First-principles data

Formula; Space group; Method; Result
hexagonal Ag3Ti; P6_3/mmc, No. 194; PET-OMat-S (machine-learned potential); unit cell volume (Z = 2) 140.9 Å³
tetragonal InRh2Ti; P4/mmm, No. 123; GGA-PBEsol; "conventional cell volume (4 atoms) 61.46 Å³; volume per atom 15.36 Å³"
trigonal Mn2PS6; P-31m, No. 162; r²SCAN+rVV10; "unit cell volume 162.0 Å³; number of atoms in the cell 9; volume per atom 18.00 Å³"
monoclinic Cl2FMo; C2/m, No. 12; r²SCAN+rVV10; "cell volume V 320.5 Å³; number of atoms in the cell 16"
monoclinic Cu2GeSe3; Cc, No. 9; r²SCAN+D3(BJ)-ATM; "unit-cell volume 510.3 Å³; number of atoms in the cell 24"
monoclinic LaSb3Se6; P2_1/m, No. 11; r²SCAN+rVV10; "unit cell volume 576.0 Å³; number of atoms in the cell 20"
monoclinic Bi2Te3; C2/m, No. 12; GFN1-xTB (tight binding); "volume of the unit cell 301.6 Å³; number of formula units Z 2"
Cr; Im-3m; TPSS; "conventional cell volume 22.35 Å³; number of atoms in the cell 2"
triclinic Gd8O48Sc8TeW7; P1, No. 1; r²SCAN; unit cell volume (Z = 1) 889.2 Å³
hexagonal CSn; P6_3mc, No. 186; LAK; "conventional cell volume 199.5 Å³; number of formula units Z 6; volume per atom 16.62 Å³"
orthorhombic Co2GeSiW; Cmcm, No. 63; DFT-LDA; unit cell volume (Z = 4) 248.4 Å³
orthorhombic Co3IrNi2Ru2; Pmmm, No. 47; GGA-PBEsol; "cell volume V 92.96 Å³; number of atoms in the cell 8"
tetragonal Ta2Te2V; I4/mmm, No. 139; r²SCAN+rVV10; "unit cell volume 214.0 Å³; number of formula units Z 2"
rhombohedral Cl2HTl; R-3m, No. 166; DFT-LDA; "unit cell volume (hexagonal axes, 12 atoms) 354.8 Å³; volume per atom 29.56 Å³"
orthorhombic Cu3Ru; Pmmm, No. 47; DFT-LDA; cell volume (Z = 1) 46.42 Å³
GeBiSbS4; R3m; rev-vdW-DF2; unit cell volume (hexagonal axes, 21 atoms) 501.8 Å³